Zr10Si7 (space group P-31m, No. 162) by r2SCAN meta-GGA → second-order elastic constant C11 268 GPa, second-order elastic constant C12 82.0 GPa, second-order elastic constant C13 69.1 GPa, second-order elastic constant C33 234 GPa, second-order elastic constant C44 74.5 GPa, second-order elastic constant C15 14.4 GPa
EuCO2Cl (space group C2/m, No. 12) by HSE06 hybrid DFT → calculated band-gap energy 1.09 eV
Na6BaCa3Nb2P8 (space group P-3m1, No. 164) by HSE06 hybrid DFT → calculated Eg^dir 1.29 eV, D_calc 2.80 g cm⁻³, signed distance to the hull of all other phases (positive above) 70 meV atom⁻¹
Fe2Pd3 (space group Cmcm, No. 63), AFM ↑↓↑↓ by HSE06 hybrid DFT → calculated band-gap energy 0.00 eV
KLiMg2Br6 (space group C2/c, No. 15) by r2SCAN+rVV10 → shortest Mg–Br distance 2.47 Å, shortest Li–Br distance 2.49 Å, shortest K–Br distance 3.16 Å
lanthanum magnesium pentaborate (LaMgB5O10) (space group P21/c, No. 14) by r2SCAN meta-GGA → largest ωLO among the polar modes 1468 cm-1
film of AuSn4(110) [Ccce] on PbTe(100) [Fm-3m], coincidence cell 2 by r2SCAN+rVV10 (remark: this method failed a lab check: work of separation) → work of interfacial separation 0.605 J/m2
La5Sb2Te2 (space group Cmce, No. 64) by r2SCAN+rVV10 → electron occupation of the 5d subshell per lanthanum atom 2.3, barycentre of the filled part of the La 5d band referenced to the Fermi energy -2.18 eV, electron occupation of the 4f subshell per lanthanum atom 0.1, barycentre of the filled part of the La 4f band referenced to the Fermi energy -1.92 eV, electron occupation of the 5s subshell per antimony atom 1.5, barycentre of the filled part of the Sb 5s band referenced to the Fermi energy -9.45 eV
K6Si2O7 (space group P21/c, No. 14) by r2SCAN meta-GGA → dimensionless Fröhlich coupling strength for electrons 3.43, electron polaron binding energy Ep 158 meV, conduction-band polaron mass 1.0 mₑ, hole Fröhlich coupling constant 15.3, mean longitudinal optical phonon energy 44 meV
La2ScCo9 (space group R-3m, No. 166) by r2SCAN meta-GGA → electric field gradient Vzz at La -10.7 ×10²¹ V/m², quadrupole asymmetry parameter for lanthanum 0.00, unsigned quadrupole coupling constant (QCC) of La 53.2 MHz, highest-frequency La NQR line 11.4 MHz, electric field gradient Vzz at Sc 3.87 ×10²¹ V/m², quadrupole asymmetry parameter for scandium 0.00
Zr3Au4Ga2 (space group C2/m, No. 12) by r2SCAN meta-GGA → second-order elastic constant C11 216 GPa, second-order elastic constant C12 109 GPa, second-order elastic constant C13 104 GPa, second-order elastic constant C22 269 GPa, second-order elastic constant C23 104 GPa, second-order elastic constant C33 193 GPa
O66.67Sn33.33 glass, N_O, site average by r2SCAN meta-GGA (remark: the same calculation in HSE06 failed its lab check; a learned potential made the glass) → (+1/0) charge transition level above the VBM 1.07 eV, (0/-1) charge transition level above the VBM 1.12 eV, (+1/-1) charge transition level above the VBM 1.10 eV
film of Si3Ge(112) [P-4m2] [diamond structure (110)] on Gd2O3(110) [Ia-3] by r2SCAN+rVV10 → work of interfacial separation 1.97 J/m2, minimum interfacial distance 1.71 Å, potential step due to the interface dipole 3.43 eV
CaMgCd4 (space group C2/m, No. 12) by r2SCAN meta-GGA → calculated band-gap energy 0.00 eV
Nd2MgCu2 (space group P4/mbm, No. 127) by r2SCAN meta-GGA → percentage lattice strain Δa/a at 1% volume dilatation 0.31, % change in c per 1% change in cell volume 0.38
Hf2ZrSnN (space group Cmcm, No. 63) by r2SCAN meta-GGA → second-order elastic constant C44 50.1 GPa, second-order elastic constant C55 102 GPa, second-order elastic constant C66 120 GPa
MgMo6Se8 (space group P-1, No. 2) by r2SCAN meta-GGA → ΔHf -0.70 eV/atom
BaSrCa2 (space group Cmcm, No. 63) by r2SCAN meta-GGA → average volume per atom 52.0 Å³/atom
SrCaAu2Zn (space group Imm2), -1% uniaxial strain along [001] by DFT (PBEsol) → density of electronic states g(E) within roughly 0.2 eV on either side of the Fermi level 0.446 states/eV per atom, E_strain 0.490 meV atom⁻¹, axial stress under uniaxial loading (tensile positive) -0.649 GPa
Pr2Mn2O3Se2 (space group I4/mmm, No. 139), at a temperature of 300 K by r2SCAN meta-GGA → phonon frequency below which 50% of the heat is carried 109 cm-1, phonon frequency below which 90% of the heat is carried 411 cm-1
La2MgZnS5 (space group Cmc21) by r2SCAN meta-GGA (remark: without LO-TO splitting) → highest Γ-point phonon frequency 346 cm-1
trivanadium heptoxide (V3O7) (space group Pmmn, No. 59) by r2SCAN+U+rVV10 → shortest V–O distance 1.58 Å
CoI2O6 (space group P21, No. 4), N_O (site 1 of 6), 1 out of 24 by DFT (PBEsol) → substitution energy 3.31 eV
RbLiCmO3 (space group Cmcm, No. 63) by HSE06 hybrid DFT → calculated Eg^dir 1.01 eV
MgCd2Te3 (space group Cc, No. 9), under uniaxial strain of +1% in the [010] direction, other dimensions fixed by r2SCAN meta-GGA → hole eff. mass (directional harmonic avg.) 0.319 mₑ, E_strain 0.529 meV atom⁻¹, axial stress under uniaxial loading (tensile positive) 0.609 GPa
LiBH4·H2O(001) surface (space group P21/c, No. 14), top layer O, then H, from the bulk band edges by HSE06 hybrid DFT → CBM depth below vacuum 0.58 eV
Ba11Cd6Sb12 (space group C2/m) by r2SCAN+rVV10 → second-order elastic constant C46 1.6 GPa
KNd2CuS4 (space group Cmcm, No. 63) by r2SCAN meta-GGA → electric field gradient Vzz at K 0.66 ×10²¹ V/m², quadrupole asymmetry parameter for potassium 0.60, unsigned quadrupole coupling constant (QCC) of K 0.960 MHz, highest-frequency K NQR line 0.508 MHz, electric field gradient Vzz at Cu -2.00 ×10²¹ V/m², quadrupole asymmetry parameter for copper 0.87
InAl2N3 (space group Cmc21, No. 36) by evGW0 → calculated band-gap energy 3.55 eV
U2NiSb4 (space group P-4m2) by r2SCAN meta-GGA → max. atomic moment 2.38 Bohr magnetons, spontaneous magnetization 0.00 T, unsigned degree of spin polarisation at EF 0.00 %, energy gain of the FM state over the most stable alternative spin configuration -63 meV per magnetic atom
RbCl2F (space group P4/mmm, No. 123), uniaxially strained by -0.5% along [100] by r2SCAN meta-GGA → lowest optical-branch frequency at the BZ center (negative for an imaginary mode) 56.59 cm-1
strontium orthogermanate (Sr2GeO4) (space group Ama2, No. 40) by AM05 (remark: doubtful: it includes the strain energy of another functional's geometry) → total energy with respect to the P21/c structure 45.43 meV atom⁻¹